Computed values

An As dopant on a Bi site (AsBi) in NiBi₂ [Pa3̄, No. 205] (1 in 16) was studied in GGA-PBEsol, where its density of states within about 0.4 eV of the Fermi energy equals 0.522 states/eV per atom.

Within r2SCAN+rVV10, PdNi₂ZnCd₂ [I4mm, No. 107] is found to have a density of states within about 0.4 eV of the Fermi energy of 0.385 states/eV per atom and an energy of mixing ΔE_mix (reference states: PdNi₂Zn₃ and PdNi₂Cd₃, both in space group P4/mmm) of 31.82 meV per atom.

Within SOGGA, a substitutional Ca dopant (CaSn) in gray tin (Sn) (1 in 32) is found to have a density of states within about 0.4 eV of the Fermi energy of 0.241 states/eV per atom.

A neutral Ge interstitial in Ge2Si3C3 [Amm2] (32-atom cell) was studied in GFN1-xTB (tight binding), where its density of states within about 0.4 eV of the Fermi energy equals 0.158 states/eV per atom.

Within GGA-PBEsol, a Hg dopant on an Al site (HgAl) in NiAs-type AlP (1 in 18) is found to have a density of states within about 0.4 eV of the Fermi energy of 0.246 states/eV per atom.

Zr₃ZnP [Cmcm, No. 63] was studied in GGA-PBEsol, where its density of states within about 0.4 eV of the Fermi energy equals 0.737 states/eV per atom.

Within GGA-PBEsol, Ti4Ag3AuGa8 [I4/mmm] is found to have a density of states within about 0.4 eV of the Fermi energy of 0.455 states/eV per atom.

An As dopant on a Te site (AsTe) (next to 3 Ti) in TiPtTe₄ [P3̄m1, No. 164] (1 in 16) was studied in rVV10 (remark: doubtful), where its density of states within about 0.4 eV of the Fermi energy equals 0.449 states/eV per atom.

NbP₆O₁₂ [R3̄, No. 148] (-1.2% biaxial strain in the (0001) plane) was studied in DFT-LDA, where its density of states within about 0.4 eV of the Fermi energy equals 0.266 states/eV per atom.

LaCuAl₃ [Fmm2, No. 42] was studied in GGA-PBEsol, where its density of states within about 0.4 eV of the Fermi energy equals 0.310 states/eV per atom and its ω_max(Γ) of the simulation cell equals 341.4 cm-1.

Mg₆La₂Si₃ [P31m, No. 157] was studied in r²SCAN, where its density of states within about 0.4 eV of the Fermi energy equals 0.192 states/eV per atom.

Mg₃Ir₂Ag [P4/mmm, No. 123] was studied in r2SCAN-L, where its density of states within about 0.4 eV of the Fermi energy equals 0.373 states/eV per atom.

Within GAM, AgAu₁₁Zn₆Ga₁₂ [P31m, No. 157] is found to have a density of states within about 0.4 eV of the Fermi energy of 0.366 states/eV per atom.

Within vdW-DF-C09, α-CV₂ (at 5 GPa) is found to have a density of states within about 0.4 eV of the Fermi energy of 0.640 states/eV per atom.

Within DFT-LDA, a Cl dopant on a Te site (ClTe) (site 1 of 7) in TiMo₃STe₇ [Pm, No. 6] (1 in 14) is found to have a density of states within about 0.4 eV of the Fermi energy of 0.496 states/eV per atom.

FeRhNi₂ [P4/mmm, No. 123] was studied in DFT-LDA, where its density of states within about 0.4 eV of the Fermi energy equals 1.185 states/eV per atom, its spin polarisation of the electronic states near the Fermi level equals -13.96 % and its largest single-site spin moment (m_max) equals 2.737 Bohr magnetons.